Simulation summary

According to LDA, PbZrO3 (P4mm) has a volume of the conventional unit cell of 69.47 Å³, a number of formula units Z of 1 and a volume per atom of 13.89 Å³.